Calculated properties

[PET-OMAD-S+D3(BJ) (machine-learned potential)] CuAlSTe in Cc: unit cell volume (16 atoms) = 340.9 Å³, volume per atom = 21.31 Å³
[PBE] Au in Fm-3m: unit cell volume = 72.66 Å³, number of atoms in the cell = 4
[r2SCAN] RhCo2Al3 in P4/mmm: unit cell volume = 71.90 Å³, number of atoms in the cell = 6, volume per atom = 11.98 Å³
[r2SCAN] Al4ZrHf in P63mc, no. 186: unit cell volume = 208.0 Å³, number of atoms in the cell = 12, volume per atom = 17.33 Å³
[PBE] Cd2SSe in P3m1, no. 156: unit cell volume = 446.8 Å³, number of formula units Z = 4
[rev-vdW-DF2] NbTa3S8 in Imm2, no. 44: unit cell volume = 456.7 Å³, number of formula units Z = 2
[rev-vdW-DF2] ZnCuBa2 in R3m, no. 160: unit cell volume (hexagonal axes, Z = 3) = 434.5 Å³
[LDA] Ca5SrO6 in C2/m, no. 12: unit cell volume (24 atoms) = 325.9 Å³
[r2SCAN+rVV10] BaYCuCoO5 in P4mm: unit cell volume = 111.7 Å³, number of formula units Z = 1, volume per atom = 12.41 Å³
[PBE+U] EuCu8Si4 in I4/m: unit cell volume (Z = 2) = 402.0 Å³
[r2SCAN+U] dicalcium ferrite in Pmm2, no. 25: unit cell volume = 109.0 Å³, number of formula units Z = 1
[PBEsol] CoMnTa6C8 in C2/m, no. 12: unit cell volume = 322.8 Å³, number of atoms in the cell = 32
[r2SCAN] L12 AlZr3: unit cell volume = 83.84 Å³, number of formula units Z = 1
[PBEsol] Ni3Pd3GeSi2 in P-6, no. 174: unit cell volume = 113.4 Å³, number of atoms in the cell = 9
[rVV10] CdTaTi2 in Fm-3m, no. 225: unit cell volume (Z = 4) = 287.7 Å³, volume per atom = 17.98 Å³
[WC] silver aluminum sulfide in P3m1, no. 156: unit cell volume = 71.88 Å³, number of atoms in the cell = 4
[PBE] Mg5ZnO6 in P31m: unit cell volume (Z = 1) = 146.3 Å³
[r2SCAN] TaLaN2Te in P4mm, no. 99: unit cell volume (Z = 1) = 104.1 Å³
[r2SCAN] HfZnO3 in R-3c, no. 167: unit cell volume (hexagonal axes) = 354.0 Å³, number of atoms in the cell = 30
[PET-OMat-S (machine-learned potential)] GaScO3 in R3c, no. 161: unit cell volume (hexagonal axes, 30 atoms) = 330.1 Å³
[PET-OMat-S (machine-learned potential)] Ag2Au in P-3m1, no. 164: unit cell volume = 53.48 Å³, number of atoms in the cell = 3, volume per atom = 17.83 Å³
[r2SCAN] Zn7Cd8ZrSi16P32 in I-4, no. 82: unit cell volume = 2595 Å³, number of formula units Z = 2
[rev-vdW-DF2] Tl2Te5 in I4/m: unit cell volume (14 atoms) = 504.0 Å³
[r2SCAN] Ta3Nb3Sb2 in Pmm2: unit cell volume = 146.8 Å³, number of formula units Z = 1